hexagonal HfSeTe [P6_3mc, #186] / r²SCAN+D3(BJ) / density: 7.463 g/cm³ / mean distance to the nearest neighbour: 2.740 Å / lattice constant a: 3.867 Å / lattice constant c: 13.23 Å / mean distance from the Hf site to its 6 nearest neighbours: 2.776 Å
monoclinic CuNiMoO5 [C2/c, #15] / r2SCAN meta-GGA / density: 5.12 g/cm³ / energy above competing phases: 100 meV/atom / cohesive energy: 5.02 eV/atom